vdW-DF2 run on Cs2MoF5 in P4/mmm (remark: not the ground state) finished: magnetic moment per formula unit = 3.00 μB
GGA-PBEsol run on BaLaFeRuO6 in I-4, no. 82 (remark: doubtful: a missing or small moment may come from starting with too little spin, or none; another spin order may be lower) finished: magnetic moment per formula unit = 4.34 μB
vdW-DF-cx run on Hf2ZrVTe8 in P-3m1, no. 164 (remark: another spin order may be lower) finished: magnetic moment per formula unit = 1.31 μB
r²SCAN run on LiZnInS2 in R3m, no. 160 finished: magnetic moment per formula unit = 0.00 μB
PBE+U run on Sr5Fe2BiO10 in I4/mmm (remark: another spin order may be lower) finished: magnetic moment per formula unit = 9.02 μB
r2SCAN+D4 run on HgAs2Br4 in P-1, no. 2 finished: magnetic moment per formula unit = 0.00 μB
GGA-PBEsol run on VC in P-6m2 (remark: another spin order may be lower) finished: magnetic moment per formula unit = 0.57 μB
r2SCAN+U run on FeGeF6 in P-1, no. 2 finished: magnetic moment per formula unit = 0.00 μB
HISS run on Dy3Zn3Si2Ge in P-62m (remark: another spin order may be lower) finished: magnetic moment per formula unit = 15.90 μB
r²SCAN run on Sc4OsCl5 in C2/m, no. 12 finished: magnetic moment per formula unit = 0.00 μB
optB88-vdW run on CrS2 in P-3m1, no. 164 finished: magnetic moment per formula unit = 2.06 μB
GGA-PBE run on Mn5Pd13Ge2 in Amm2 finished: magnetic moment per formula unit = 23.11 μB